We ran DFT (r2SCAN) on a (110)-oriented surface of C2Pa in I4/mmm, no. 139 (terminated by C2Pa over C2Pa) and found that its azimuthally averaged tensile surface stress is 1.9 N/m.
We ran DFT (r2SCAN) on AlO4P in C2, no. 5 and found that its ΔE_hull is 14 meV atom⁻¹, its cohesive energy is 5.90 eV/atom and its calculated density is 2.09 g/cc. In experiments on AlO4P (berlinite, P3121), the density is 2.62 g/cm³ (298 K).